When GaInSc<sub>4</sub>N<sub>6</sub> [C2/m] is calculated with PET-MAD-S 1.6 (machine-learned potential), the cell volume V (24 atoms) is 270.3 Å³. When Sr2N [R-3m] is calculated with PBE+D3(BJ), the cell volume V (hexagonal axes) is 257.6 Å³, the number of formula units Z is 3 and the volume per atom is 28.62 Å³. When HfPo<sub>2</sub>Te<sub>3</sub> [Cmcm] is calculated with rev-vdW-DF2, the cell volume V is 838.3 Å³ and the number of formula units Z is 4. We ran DFT (PBEsol) on WVC<sub>2</sub> [P-6m2] and found that its cell volume V is 44.75 Å³ and its number of formula units Z is 1. We ran r²SCAN+U on MoFeF<sub>7</sub> [Imma] and found that its cell volume V (36 atoms) is 553.7 Å³ and its volume per atom is 15.38 Å³. We ran DFT (PBEsol) on Zn<sub>2</sub>Cd<sub>2</sub>S<sub>3</sub>Se [P3m1] and found that its cell volume V (16 atoms) is 362.4 Å³. We ran rVV10 on C<sub>8</sub>H<sub>8</sub>Cl<sub>4</sub> [P2<sub>1</sub>/c] and found that its cell volume V (40 atoms) is 473.4 Å³. We ran DFT (r2SCAN) on PdCoCaGe<sub>2</sub> [I-4m2] and found that its cell volume V is 176.0 Å³ and its number of formula units Z is 2. We ran r²SCAN+U on LuCu6Ta7O22 [P-1] and found that its cell volume V (36 atoms) is 430.9 Å³. When B33 zirconium cobalt is calculated with DFT (r2SCAN), the cell volume V is 131.2 Å³, the number of formula units Z is 4 and the volume per atom is 16.40 Å³. We ran r²SCAN+rVV10 on Ba<sub>6</sub>AsTe<sub>2</sub>Cl<sub>3</sub> [C2/m] and found that its cell volume V (24 atoms) is 872.4 Å³. We ran EAM (force field) on NiPdPt<sub>2</sub>Fe<sub>2</sub> [Cm] and found that its cell volume V (Z = 2) is 154.1 Å³ and its volume per atom is 12.84 Å³. When SrCuOS [Cmcm] is calculated with MACE-MPA-0 (machine-learned potential), the cell volume V is 308.9 Å³ and the number of formula units Z is 4. When W5VN6 [P-6m2] is calculated with DFT (r2SCAN), the cell volume V is 119.1 Å³, the number of atoms in the cell is 12 and the volume per atom is 9.924 Å³. We ran PBE+U on NiCa<sub>2</sub>B<sub>2</sub>O<sub>6</sub> [P2<sub>1</sub>/c] and found that its cell volume V is 257.0 Å³ and its number of atoms in the cell is 22. We ran DFT (r2SCAN) on FeCu<sub>2</sub>Ge<sub>3</sub> [Cmmm] and found that its cell volume V (Z = 2) is 180.8 Å³.